| compound | space group | case | theory | remark | result |
|---|---|---|---|---|---|
| Cu2BeSiSe4 (001) | I-42m | half a layer of Cu termination above 2 Se | r²SCAN | - | Δz of surface Cu (positive away from the slab center) -1.01 Å |
| TaPt5Cu2 | I4/mmm | - | r²SCAN | - | average atomic basin volume of tantalum from Bader analysis 11.5 Å³; average atomic basin volume of platinum from Bader analysis 16.8 Å³; average atomic basin volume of copper from Bader analysis 10.4 Å³ |
| PdSi3P4 | I-42m | - | optB86b-vdW | doubtful: it includes the strain energy of another functional's geometry | formation energy per atom -0.20 eV per atom |
| SrNiZn2 | Cmcm | - | r²SCAN | - | shear elastic modulus 24.7 GPa; elastic modulus (E) 63.9 GPa; ν 0.30; ρ 5.75 g/cm^3; bulk modulus 51.3 GPa; universal anisotropic index 0.40 |
| ordered ZrTa0.5Nb0.5Te4 | P-3m1 | neutral missing Zr atom (VZr), pure-element reservoirs, 36-atom supercell | PET-OMAD-S (machine-learned potential) | doubtful: it includes the strain energy of another functional's geometry | formation enthalpy 4.53 eV |
| MoNi2Ga | P4/mmm | - | MACE-MPA-0 (machine-learned potential) | - | lowest zone-center optical phonon frequency (negative if imaginary) 115.0 cm-1 |
| AgPd2F6 | C2/m | - | r2SCAN shifted to the HSE06 gap | - | n∞ 2.10; optical dielectric constant 4.40; real refractive index (589 nm) 2.14; birefringence in the long-wavelength limit 0.463; double refraction for 589 nm light 1.984; E_onset (direct absorption, α = 1/μm) 1.69 eV |
| AgZn2AlTe4 | I-42m | - | r2SCAN and r2SCAN+rVV10 | - | ordinary refractive index 2.798; refractive index for light polarized along the c axis 2.792 |
| ZrNiIn | Pmma | - | r²SCAN | - | In 5p orbital occupancy per atom 2.4; centre of gravity of the occupied In 5p states with respect to the Fermi energy -2.99 eV |
| NaNbO3 | Pna21 | - | r2SCAN shifted to the HSE06 gap | - | n∞ 2.16; optical dielectric constant 4.65; real refractive index (589 nm) 2.23; birefringence in the long-wavelength limit 0.053; double refraction for 589 nm light 0.068; Abbe's number 21 |
| C10H7Br2NO2 | P-1 | - | r2SCAN+rVV10 | - | elastic constant C44 3.6 GPa; elastic constant C55 10.7 GPa; elastic constant C66 2.6 GPa; elastic constant C14 1.8 GPa; elastic constant C15 9.6 GPa; elastic constant C16 1.5 GPa |
| CaTc2O8 | P-3m1 | - | r2SCAN+rVV10 shifted to the HSE06 gap | - | n∞ 2.03; optical dielectric constant 4.12; real refractive index (589 nm) 2.10; birefringence in the long-wavelength limit 0.008; double refraction for 589 nm light 0.011; Abbe's number 21 |
| Si2Te | Cmcm | - | HSE | without spin-orbit coupling | calculated electronic band gap 0.00 eV |
| ordered CuGaSe1.5S0.5 (110) | C2 | Cu termination above Se and, on the other side, Se termination above Ga | r²SCAN | - | average surface formation energy 0.46 J/m2; azimuthally averaged mean surface stress (tensile > 0) 0.2 N/m |
| Ti4MnRu5 | P4/mmm | - | r²SCAN | - | titanium 3d density of states at the Fermi energy per eV per titanium atom 0.26; manganese 3d density of states at the Fermi energy per eV per manganese atom 0.35; ruthenium 4d density of states at the Fermi energy per eV per ruthenium atom 0.24 |
| wurtzite CdO | - | - | r²SCAN | - | ⟨q_Bader⟩(Cd) 1.21 e; ⟨q_Bader⟩(O) -1.21 e |